{"compound": "monoclinic Mo3CrN4", "space_group": "P2/m", "method": "PBE", "remark": "doubtful", "unit cell volume [Å³]": 77.04, "number of formula units Z": 1, "volume per atom [Å³]": 9.630}
{"compound": "trigonal Hf2PtSe6", "space_group": "P-3m1", "method": "optB88-vdW", "unit cell volume [Å³]": 220.5, "number of atoms in the cell": 9, "volume per atom [Å³]": 24.50}
{"compound": "trigonal In2AlGaTe4", "space_group": "P3m1", "method": "LDA", "unit cell volume [Å³]": 250.7, "number of formula units Z": 1}
{"compound": "monoclinic PdNiGe2", "space_group": "P2_1/m", "method": "HSE06", "unit cell volume [Å³]": 117.0, "number of atoms in the cell": 8}
{"compound": "orthorhombic Ga2AlAs2P", "space_group": "F222", "method": "SevenNet-0 (machine-learned potential)", "unit cell volume [Å³]": 441.7, "number of atoms in the cell": 24}
{"compound": "CsRbPb2I6", "space_group": "P4/mmm", "method": "PBEsol", "unit cell volume [Å³]": 489.5, "number of formula units Z": 1}
{"compound": "Cu2SiSe3", "space_group": "Imm2", "method": "PBEsol", "unit cell volume [Å³]": 243.7, "number of formula units Z": 2}
{"compound": "Sc4In2O9", "space_group": "Cm", "method": "PBEsol", "unit cell volume [Å³]": 342.1, "number of atoms in the cell": 30}
{"compound": "rhombohedral ordered AlP0.5As0.5", "space_group": "R-3m", "method": "r2SCAN+D4", "unit cell volume (hexagonal axes) [Å³]": 202.6, "number of atoms in the cell": 12}
{"compound": "trigonal SiGe2", "space_group": "P-3m1", "method": "GFN1-xTB (tight binding)", "unit cell volume [Å³]": 141.2, "number of formula units Z": 2}
{"compound": "orthorhombic cadmium orthostannate", "space_group": "Pbam", "method": "r2SCAN", "unit cell volume (Z = 2) [Å³]": 177.6}
{"compound": "trigonal CoNi2Si6", "space_group": "P-3m1", "method": "PET-OMat-S (machine-learned potential)", "unit cell volume [Å³]": 117.5, "number of atoms in the cell": 9}
{"compound": "trigonal Ge2SbGaTe5", "space_group": "P3m1", "method": "rev-vdW-DF2", "unit cell volume [Å³]": 255.5, "number of formula units Z": 1}
{"compound": "trigonal Al3NPAs", "space_group": "P3m1", "method": "PBEsol", "unit cell volume (Z = 1) [Å³]": 105.4}
{"compound": "tetragonal Cd5Ge3H", "space_group": "I4/mcm", "method": "PBE+D3(BJ)", "unit cell volume (36 atoms) [Å³]": 713.6}
{"compound": "SrFeN", "space_group": "P4/nmm", "method": "r2SCAN", "unit cell volume [Å³]": 103.7, "number of formula units Z": 2, "volume per atom [Å³]": 17.28}
{"compound": "CeCo2P2", "space_group": "I4/mmm", "method": "r2SCAN", "unit cell volume (10 atoms) [Å³]": 143.2}
{"compound": "tetragonal FeNi2Cu", "space_group": "P4/mmm", "method": "TM", "unit cell volume (Z = 1) [Å³]": 43.47}
{"compound": "hexagonal caesium cadmium bromide", "method": "PBE+D3(BJ)", "unit cell volume [Å³]": 345.5, "number of formula units Z": 2}
{"compound": "orthorhombic ordered GaAs0.8Sb0.2", "space_group": "Imm2", "method": "PBEsol", "unit cell volume [Å³]": 475.6, "number of atoms in the cell": 20}
{"compound": "NaV2O4", "space_group": "P21/m", "method": "r2SCAN+U", "unit cell volume (Z = 2) [Å³]": 166.6}
{"compound": "hexagonal tungsten sulfoselenide", "space_group": "P-6m2", "method": "rev-vdW-DF2", "unit cell volume [Å³]": 115.6, "number of atoms in the cell": 6, "volume per atom [Å³]": 19.26}
{"compound": "orthorhombic ordered IrGe0.5Si0.5", "space_group": "Pmn2_1", "method": "PBEsol", "unit cell volume [Å³]": 117.8, "number of atoms in the cell": 8}
{"compound": "tetragonal Ta2CoSi2", "space_group": "P4/mbm", "method": "PBE", "unit cell volume [Å³]": 143.0, "number of atoms in the cell": 10}